DFT results

BiNbO4 [P-4m2] was studied in DFT (PBE), where its cell volume equals 76.99 Å³, its number of formula units Z equals 1 and its volume per atom equals 12.83 Å³.
Within r2SCAN+rVV10, BiLaO2Te [I4mm] is found to have a cell volume of 209.8 Å³ and a number of atoms in the cell of 10.
Ni3W [Pm-3n] was studied in hybrid DFT (HSE06), where its cell volume (Z = 2) equals 93.30 Å³.
Within DFT (r2SCAN), CaLu2O6Sn [R3] is found to have a cell volume (hexagonal axes) of 404.0 Å³, a number of atoms in the cell of 30 and a volume per atom of 13.47 Å³.
Within HSE12s, AgCuIrTi [F-43m] is found to have a cell volume of 233.6 Å³ and a number of atoms in the cell of 16.
Within DFT (PBE), Ag3Hg [Pm-3m] is found to have a cell volume (4 atoms) of 75.44 Å³ and a volume per atom of 18.86 Å³.
Fe3Ni7PdPt [Fmmm] was studied in EAM (force field), where its cell volume (Z = 8) equals 1112 Å³.
La8Sb5S3 [R-3m] was studied in MACE-MPA-0 (machine-learned potential), where its cell volume (hexagonal axes) equals 1506 Å³ and its number of atoms in the cell equals 48.
TaTiVZrS8 [P2/m] was studied in r2SCAN+D3(BJ), where its cell volume equals 240.0 Å³ and its number of formula units Z equals 1.
Ga5InN6 [Cm] was studied in PET-MAD-S 1.6 (machine-learned potential), where its cell volume (Z = 2) equals 288.4 Å³ and its volume per atom equals 12.02 Å³.
Within r2SCAN+U, NaO7V3 [C2] is found to have a cell volume (22 atoms) of 278.1 Å³ and a volume per atom of 12.64 Å³.
Within DFT (r2SCAN), ZnSnAsP [Cc] is found to have a cell volume (16 atoms) of 382.2 Å³.